Cs3InGa8 (I-4m2, No. 119) was studied in DFT (r2SCAN), where its electron effective mass equals 0.27 m_e.
The (100) surface of Rb2AgVSe4 (Fddd, No. 70) (7.4 Å thin film) was studied in r2SCAN+rVV10, where its magnetic moment equals 0.10 μB/atom.